DFT results

Calculations on ordered Cs0.5Rb0.5AuO (space group Amm2, No. 38) with r2SCAN+rVV10 yield an energy separation ΔE to the next valence band of 0.05 eV.
With r2SCAN meta-GGA, we obtain for CuZn13 (space group C2/m, No. 12) a formation energy per atom of 0.0 eV atom⁻¹.
Calculations on BaLa3O3 (space group Pm-3m) with r2SCAN meta-GGA yield a density of 6.80 g/cm^3, an energy above the lowest-energy combination of other phases of 200 meV atom⁻¹, an energy of cohesion of 5.62 eV atom⁻¹ and an electronic DOS g(E_F) of 0.60 per eV per atom.
With r2SCAN meta-GGA, we obtain for MnV11N6H2 (space group Imm2) a bulk modulus of 197 GPa.
With r2SCAN+U+rVV10, we obtain for Cs2GaI6Ti (space group Immm, No. 71) an energy separation to the next valence band of the same spin of 0.10 eV.
With r2SCAN meta-GGA, we obtain for CaGeSi (space group C2/m, No. 12) a C_abs/V of a small sphere in water (400–700 nm) of 7.3 μm²/μm³ and a C_abs/V of a small sphere in water (700–1350 nm) of 1.5 μm²/μm³.
Calculations on AlNbRu2 (space group Fm-3m, No. 225) with r2SCAN meta-GGA yield a C11 of 441 GPa, a C12 of 152 GPa and a C44 of 129 GPa.
With r2SCAN meta-GGA, we obtain for a Sc3RuC4/AlN(0001) Schottky junction a γ_int of 0.77 J/m^2.
Calculations on MgO4V2 (space group I41/a, No. 88) with r2SCAN+U yield a ⟨V_Bader⟩(Mg) of 5.2 Å³, a ⟨V_Bader⟩(V) of 7.8 Å³ and a ⟨V_Bader⟩(O) of 13.5 Å³.
Calculations on CaGe2O6Zn (space group C2/c, No. 15) with r2SCAN meta-GGA yield a C44 of 49.7 GPa, a C55 of 39.0 GPa, a C66 of 48.9 GPa, a C15 of 5.1 GPa, a C25 of 10.5 GPa and a C35 of 20.5 GPa.
With optPBE-vdW, we obtain for Cu8Co (space group I4/mmm) a formation energy per atom of 0.1 eV atom⁻¹.
Calculations on AgCa6Pd5 (space group Cmmm, No. 65) with r2SCAN meta-GGA yield a reflectance at 450 nm of 51 %, a reflectance at 550 nm of 69 %, a reflectance at 633 nm of 77 % and a reflectance at 650 nm of 78 %.
With r2SCAN meta-GGA, we obtain for the (0 0 1) face of MgTiZn2 (space group P4/mmm, No. 123) (MgTi-terminated, with 2 Zn beneath) a WF of 3.5 eV.
Calculations on Be2F5Rb (space group C2, No. 5) (+4.5% shear strain between [010] and [100]) with DFT (PBEsol) yield a total energy per atom referenced to zero strain of 1.733 meV atom⁻¹ and a shear stress σ_s of 0.857 GPa.
With r2SCAN meta-GGA, we obtain for AgBa4 (space group Fdd2, No. 43) a plasma energy of 1.38 eV, a √⟨v_F²⟩ of 2.40 ×10⁵ m/s, a bulk resistivity × electron mean free path of 68.8 ×10⁻¹⁶ Ω m², a lowest plasma frequency ω_p of 1.17 eV, a max. plasma freq. of 1.71 eV and a resistivity–mean free path product along the best axis of 47.1 ×10⁻¹⁶ Ω m².
With r2SCAN + SOC, we obtain for Ag2GeMgTe4 (space group I-42m, No. 121) (remark: The undoped crystal's own electrons and holes change the coefficient by 10 μV/K or more up to 10¹⁸ per cm³ at 300 K, up to 10¹⁹ at 600 K and up to 10²⁰ at 900 K, and the second set's often at heavier doping and lower temperature too. Those values, of which some even have their sign reversed, hang on the gap, and on giving electrons and holes the same relaxation time. r2SCAN usually makes a gap too narrow. HSE06 gives these bands a gap of 0.60 eV) an intrinsic conductivity per unit relaxation time (σ/τ) at T = 300 K of 0.016 ×10¹⁸ per Ω m s, an intrinsic conductivity per unit relaxation time (σ/τ) at T = 600 K of 0.31 ×10¹⁸ per Ω m s and an intrinsic conductivity per unit relaxation time (σ/τ) at T = 900 K of 1.2 ×10¹⁸ per Ω m s.
Calculations on BiInO3 (space group Pna21) with r2SCAN+D4 yield a minimum optical phonon frequency ω_min at the Γ point (imaginary modes negative) of 66.21 cm-1, an average electronic part of the relative permittivity of 5.461 and a long-wavelength refractive index n_∞ averaged over polarisation directions of 2.337.
With r2SCAN+rVV10 with HSE06 band edges, we obtain for a substitutional lithium impurity at the cadmium site (Li_Cd) in sphalerite-type cadmium(II) telluride a (0/−) CTL above the VBM of 0.07 eV and a (0/−) CTL below the CBM of 1.50 eV. In experiments on CdTe (F-43m), the defect level above the valence band is 58 meV, or 0.058 eV (for Li, acceptor, Cd site, photoluminescence).
Calculations on AgPd2Sn (space group P4/mmm, No. 123) with DFT-LDA yield a volume of 16 Å3/atom.
With r2SCAN shifted to the HSE06 gap, we obtain for monoclinic strontium metaniobate a long-wavelength refractive index of 2.13, an electronic dielectric constant of 4.55, a real refractive index (589 nm) of 2.19, a double refraction at long wavelengths of 0.103, a Δn at 589 nm of 0.122 and an Abbe no. of 26.
With r2SCAN+rVV10 shifted to the HSE06 gap, we obtain for C19H15OP (space group P-1, No. 2) a RI at 589 nm (9° from the c axis) of 1.80, a refractive index at 589 nm for light polarized at 43° to a of 1.96 and a n (λ = 589 nm, E at 23° to b) of 2.01.
Calculations on Co4Ge13Sm3 (space group Pm-3n, No. 223) with r2SCAN meta-GGA yield an occupation n_4p per Ge atom of 2.6 and an occupied Ge 4p band centre relative to E_F of -3.57 eV.
With r2SCAN meta-GGA, we obtain for Ca2CuO8Rh3 (space group Cm, No. 8) an elastic shear modulus of 33.8 GPa, an E of 93.0 GPa, a Poisson ratio (ν) of 0.38, a density of 5.44 g/cm^3, a bulk modulus of elasticity of 116 GPa and a universal anisotropy index A^U of 2.3.
Calculations on glassy germanium-selenium-sulfur (38 at.% Ge, 34 at.% Se and 28 at.% S) with r2SCAN+rVV10 (remark: a learned potential made the glass) yield a density of 3.77 g/cm^3.